DFT results

With r²SCAN+rVV10, we obtain for C8H7IO3 (P-1, triclinic) a mean C Bader volume of 9.9 Å^3, a mean H Bader volume of 5.1 Å^3, a mean O Bader volume of 15.2 Å^3 and a mean I Bader volume of 49.9 Å^3.

With r²SCAN, we obtain for Sr2(Se2O5)(SeO3) (P-1, triclinic) a mean Sr Bader volume of 16.9 Å^3, a mean Se Bader volume of 17.5 Å^3 and a mean O Bader volume of 16.5 Å^3.

Calculations on Mg12Ag6Al (R-3, rhombohedral) with r²SCAN yield a mean Mg Bader volume of 7.9 Å^3, a mean Ag Bader volume of 36.3 Å^3 and a mean Al Bader volume of 51.4 Å^3.

With r²SCAN+rVV10, we obtain for Y4Sb3Te (Pmmm, orthorhombic) a mean Y Bader volume of 16.9 Å^3, a mean Sb Bader volume of 42.2 Å^3 and a mean Te Bader volume of 41.0 Å^3.